Simulation summary

Task: estimate the PET-MAD-S 1.6 (machine-learned potential) result for ordered Sn0.1Ge0.3Si0.6 (#44).
Answer: unit cell volume 443.5 Å³ and number of atoms in the cell 20

Q: What does PET-MAD-S 1.6 (machine-learned potential) give for Na2BaBe2F8 (R-3m)?
A: The volume of the unit cell (hexagonal axes, Z = 3) is 476.8 Å³ and the volume per atom is 12.22 Å³.

Task: estimate the r2SCAN50 result for Ba2CPNBr2 (Cm).
Answer: cell volume V (Z = 2) 425.6 Å³

Q: What does HSE06 give for SbAsN2O2 (P1)?
A: The cell volume (6 atoms) is 106.4 Å³ and the volume per atom is 17.74 Å³.

Task: estimate the GFN1-xTB (tight binding) result for NbSe2 (niobium(IV) selenide) (#186).
Answer: cell volume V (Z = 4) 210.9 Å³

Task: estimate the PET-OMAD-S (machine-learned potential) result for Ca2AuMg (#123).
Answer: unit-cell volume (4 atoms) 101.3 Å³

Task: estimate the optB88-vdW result for NaAgPtF6 (#149).
Answer: unit cell volume 134.5 Å³, number of formula units Z 1 and volume per atom 14.95 Å³

Task: estimate the r2SCAN result for Y2Hf2Ir3 (R-3m).
Answer: volume of the conventional unit cell (hexagonal axes, Z = 3) 438.1 Å³

Q: What does PET-OMAD-S (machine-learned potential) give for Au3PSe4 (#31)?
A: The cell volume is 372.7 Å³ and the number of atoms in the cell is 16.

Q: What does PBE give for ScGaZnO4 (#160)?
A: The unit cell volume (hexagonal axes, 21 atoms) is 245.8 Å³.

Q: What does vdW-DF2 give for TlScF6 (#148)?
A: The cell volume (hexagonal axes, 24 atoms) is 366.6 Å³.

Q: What does MACE-MPA-0 (machine-learned potential) give for BaCaHf2O6 (#99)?
A: The unit cell volume (10 atoms) is 145.3 Å³.

Q: What does PET-OMat-S (machine-learned potential) give for Mg2Sc2MnS6 (#12)?
A: The volume of the unit cell is 430.2 Å³ and the number of atoms in the cell is 22.

Q: What does r2SCAN give for LiYMg2 (Fm-3m)?
A: The unit cell volume is 391.8 Å³ and the number of atoms in the cell is 16.

Task: estimate the vdW-DF3-opt2 result for BaLa4Y4 (I4/mmm).
Answer: unit cell volume (18 atoms) 629.7 Å³

Task: estimate the HSE06 result for Cd4SnSSe4 (#160).
Answer: conventional cell volume (hexagonal axes) 697.8 Å³ and number of atoms in the cell 30

Q: What does HSE06 give for ordered In0.8Ga0.2As (#82)?
A: The unit-cell volume (20 atoms) is 544.5 Å³ and the volume per atom is 27.22 Å³.

Task: estimate the PBEsol result for RuCo8 (#139).
Answer: unit-cell volume (Z = 2) 192.8 Å³

Task: estimate the TM result for YRhTe (#216).
Answer: volume of the unit cell (Z = 4) 269.4 Å³

Q: What does r2SCAN+rVV10 give for Na3SrPd (#63)?
A: The volume of the unit cell is 667.8 Å³ and the number of atoms in the cell is 20.

Q: What does MACE-MPA-0 (machine-learned potential) give for Sr2TiSnO6 (#123)?
A: The cell volume (10 atoms) is 130.4 Å³.

Q: What does PBEsol give for TaWN2 (P3m1)?
A: The unit cell volume (Z = 1) is 48.83 Å³.

Task: estimate the rev-vdW-DF2 result for La2GaAl2Ge (#187).
Answer: cell volume 144.8 Å³ and number of formula units Z 1

Task: estimate the PBEsol result for Ba3GeO (#221).
Answer: volume of the unit cell (5 atoms) 149.1 Å³